DFT results

Formula, Space group, Method, Interband contribution to ε2 at 0.5 eV, Interband contribution to ε2 at 0.75 eV, Interband contribution to ε2 at 1 eV, Interband contribution to ε2 at 1.25 eV, Interband contribution to ε2 at 1.5 eV, Interband contribution to ε2 at 2 eV
hexagonal Bi₄Pd₆Ca, P6̄m2, r2SCAN, 105, 58, 32, 28, 21, 12
monoclinic GaAgBa, C2/m, r2SCAN, 36, 45, 33, 20, 18, 13